RPA+ on HSE06's orbitals predicts that Cl migration by the interstitial mechanism in GeO2 (α-quartz, charge -1) (remark: this method missed its lab check) has a [0 0 1] migration barrier of 0.16 eV.

r2SCAN predicts that YRhPd2Ga4 in R-3m has a bare intraband plasma frequency ħω_p of 4.68 eV, a smallest eigenvalue of the unscreened plasma frequency tensor of 2.97 eV, a lowest plasmon energy of 14.83 eV, a Q<sub>LSP</sub> (−ε′/ε″) at 633 nm of 0.24, a solar absorptance of an opaque sample of 41 % and a visible transmittance T<sub>vis</sub> at a film thickness of 10 nm of 33 %.

r2SCAN predicts that the oxygen-cadmium pair (O<sub>P</sub>–Cd<sub>In</sub>) in zinc-blende indium monophosphide has a lowest calculated energy vs. the NN pair (charge 0, separation 4.9 Å) of 0.49 eV.

r2SCAN gives CsLa(NH<sub>2</sub>)<sub>4</sub> in No. 9 an effective electron mass at 6° to the a direction of 0.50 m_e and an effective mass of electrons in the plane perpendicular to that direction of 0.49 m_e.

r²SCAN+rVV10 gives Pd<sub>7</sub>Se<sub>4</sub> (100) (P2<sub>1</sub>2<sub>1</sub>2)/Cu (100) (Fm-3m), coincidence cell 3 a separation work of 2.66 J/m^2 and a shortest nearest-neighbor distance across the interface of 2.36 Å.

r2SCAN gives Ti<sub>5</sub>Ni<sub>4</sub>In in No. 83 a minimum Ni–Ni interatomic distance of 2.50 Å, a first-neighbor distance r(Ti–Ni) of 2.50 Å and a first-neighbor distance r(Ni–In) of 2.80 Å.

rVV10 gives dimercury difluoride (HgF) in No. 139 (P = 4 GPa) a wavenumber of the lowest-lying optical phonon at the Brillouin zone centre (negative if imaginary) of 44.21 cm⁻¹.

HSE06 with spin–orbit coupling gives holes in the valence band of zinc monoselenide (ZnSe) in No. 225 a largest ratio of power factor to scattering time at 300 K of 59 ×10¹⁰ W/(m K² s), a largest ratio of power factor to scattering time at 600 K of 120 ×10¹⁰ W/(m K² s) and a largest ratio of power factor to scattering time at 900 K of 140 ×10¹⁰ W/(m K² s).

r²SCAN+rVV10 gives Ga3SbAs2 in C2221 a magnetic moment of 0.0 μ_B/atom.

r²SCAN+rVV10 with HSE06 band edges gives a Rh (111)/spinel-type ZnGa<sub>2</sub>O<sub>4</sub> (001) stack a φ<sub>Bn</sub> of 1.38 eV.

r2SCAN gives a neutral Al vacancy in Ca5Zn2Al in Fmmm (32-atom cell) an electronic DOS in a window of about ±0.4 eV centered on the Fermi energy of 0.817 states/eV per atom.

r2SCAN predicts that Co<sub>2</sub>Hf<sub>2</sub>NbN<sub>5</sub> in No. 12 has a magnetic moment of 0.0 μ_B/atom.

PBEsol+DMFT predicts that the NiBiTe (11-20) surface in No. 156 (4.0 Å thin film) has a largest lasting magnetic moment of any d shell in the paramagnetic regime of 0.163 μ_B, a highest instantaneous on-site magnetic moment of the d electrons of 0.984 μ_B and an effective mass enhancement of 1.379.

r2SCAN gives Ti dissolved in Ni at 900 K a Gibbs energy of GB segregation of -0.399 eV, a strongest segregation energy of -0.504 eV and a solute misfit volume of 3.915 Å3.

r2SCAN gives the Al<sub>4</sub>SiC<sub>4</sub> (101) surface in No. 62 a surface energy per unit area of 2.1 J/m^2.

HSE06 gives YAuSnTe<sub>3</sub> in No. 63 a theoretical energy gap of 0.3 eV.

r2SCAN gives Mg<sub>14</sub>NiBi in No. 187 a L* of 92, a CIE 1976 a* coordinate of -1, a CIELAB yellow-blue coordinate b* of -1 and a CIELAB chroma of 1.

When CuAlS2 (chalcopyrite, I-42d) is measured, the density is 3.47 g/cm³. r2SCAN gives copper aluminium disulphide (CuAlS<sub>2</sub>) in No. 160 a unit cell dimension a of 3.765 Å, a c of 18.07 Å, a mass per unit volume of 3.474 g cm⁻³ and a mean nearest-neighbor separation of 2.227 Å.

r2SCAN gives Pt<sub>3</sub>Ga in No. 140 a first-neighbor distance r(Pt–Ga) of 2.55 Å.

r2SCAN gives TaBe3 in R-3m (remark: without LO-TO splitting) a highest optical phonon frequency at Γ of 725 cm⁻¹.

r2SCAN predicts that a self-trapped electron in Li2Pt(IO3)6 in P3 has an E<sub>ST</sub> of 0.83 eV, a trap level below the conduction band edge of 1.86 eV, a structural distortion energy ΔE<sub>dist</sub> of 1.03 eV and a hopping energy barrier E<sub>hop</sub> of 0.43 eV.

r²SCAN+rVV10 shifted to the HSE06 gap predicts that C<sub>3</sub>H<sub>2</sub>N<sub>6</sub>O<sub>2</sub> in No. 19 has a refractive index in the long-wavelength limit of 1.72, an electronic contribution to the dielectric constant of 2.97, a refractive index at a wavelength of 589 nm of 1.76, a long-wavelength birefringence of 0.236, a refractive-index anisotropy at 589 nm of 0.252 and an Abbe value of 32.

r2SCAN gives La<sub>16</sub>MnPd<sub>31</sub>B<sub>32</sub>C<sub>16</sub> in No. 121 a mass per unit volume of 7.87 g cm⁻³, an energy relative to competing phases of 37 meV/atom, a cohesive energy of 5.92 eV atom⁻¹ and a total DOS at the Fermi energy of 0.35 per eV per atom.

r2SCAN predicts that Heusler alloy TiRu<sub>2</sub>Ge has a volume of 14 Å³/atom.